First-principles data

the cubic GaAs(110)/rhombohedral NaInSe2(10-14) interface was studied in r2SCAN+rVV10, where its work of separation equals 0.527 J/m², its shortest distance across equals 2.61 Å and its interface dipole equals 1.16 eV. Within r2SCAN with HSE06 band edges, ScSi on a Si(110) substrate, with Sb segregation (remark: this method failed its lab check) is found to have an electron barrier of 0.31 eV and a hole barrier of 0.81 eV. orthorhombic Fe5PtPdNi (space group Amm2) was studied in r2SCAN, where its density of states within about 0.2 eV of the Fermi level equals 0.680 states/eV per atom, its spin polarisation near the Fermi level equals -61.65 % and its largest spin moment on one atom equals 2.995 μB. Within r2SCAN+rVV10, trigonal ScInSnF6 (space group P3m1) is found to have a nearest neighbours (Sc–F) of 1.97 Å, a nearest neighbours (Sn–F) of 2.14 Å and a nearest neighbours (In–F) of 2.41 Å. monoclinic Pb3ZnSeTe3 (space group Cm) was studied in PBEsol, where its elastic Debye temperature equals 140.8 K. monoclinic Ag4Al5 (space group C2/m) was studied in r2SCAN, where its permittivity at 633 nm (ε1) equals -25 and its permittivity at 633 nm (ε2) equals 17. Within r2SCAN, RbY(SeO4)2 (space group P-3m1) is found to have an electron mass (in the ab plane) of 0.53 m_e and an electron mass (along c) of 0.85 m_e. triclinic AuCl6F2 (space group P-1) was studied in r2SCAN+rVV10, where its nearest neighbours (Au–F) equals 1.94 Å, its nearest neighbours (Cl–Cl) equals 1.98 Å and its nearest neighbours (Au–Cl) equals 2.27 Å.